Computed values

Within r²SCAN, Mg₂SnGeAsP₃ (P1, No. 1) is found to have a cell volume V of 193.1 Å³, a number of atoms in the cell of 8 and a volume per atom of 24.14 Å³.
ScAl₃N₄ (C2/m, No. 12) was studied in PBEsol, where its volume of the conventional unit cell equals 340.1 Å³ and its number of formula units Z equals 4.